DFT results

formula	symmetry	system	method	remark	result
CdBH₅	C2/c, no. 15	-1% (001) biaxial strain	HSE06 hybrid DFT	-	conduction-band effective mass 0.60 m₀
ZrMnPt₂	P4/mmm, no. 123	neutral Mn monovacancy, 32-atom simulation cell	r2SCAN+rVV10	-	N(E) within ~0.4 eV of EF 0.530 states/eV per atom; spin polarization ratio near the Fermi energy -54.80 %; net magnetic moment of the simulation cell (spin only) 21.38 Bohr magnetons; largest atomic spin magnetic moment 3.966 Bohr magnetons
Mg2CrNb2O8	C2/c	-	r2SCAN+U	-	effective mass of electrons along the crystallographic b axis 4.9 m₀; electron effective mass at 28° from the c axis 5.7 m₀; electron mass 14° off the [101] direction 11 m₀
Nb₆MoZn	I4/mmm, no. 139	-	r2SCAN meta-GGA	-	unscreened intraband plasma energy 4.83 eV; lowest unscreened intraband plasma energy over electric-field directions 4.28 eV; lowest plasmon excitation energy 11.73 eV; −Re(ε)/Im(ε) at a wavelength of 633 nm 0.49; opaque-surface solar absorptance α_sol 32 %; luminous transmittance T_lum for a 10 nm thin film 17 %
Ca₂(O₂)Br₂	C2/m, no. 12	-	r2SCAN+rVV10	-	E_above_hull 33 meV atom⁻¹; cohesive energy of the solid 4.42 eV/atom; crystallographic density Dx 3.52 g/cc
YVO₃	C2/c, no. 15	-	r2SCAN+U	-	O a-axis RMS displacement at 298 K 0.079 Å; rms vibrational amplitude of O in the b direction at 298 K 0.080 Å; square root of the c-axis mean-square displacement (MSD) of O at 298 K 0.078 Å
NaRbK₂OI₂	I4mm, no. 107	-	PET-MAD-S 1.6 (machine-learned potential)	without LO-TO splitting	ω_max(Γ) 361 cm-1
MgNbRuGa	F4̄3m, no. 216	-	HSE06 hybrid DFT	-	calculated band-gap energy 1.0 eV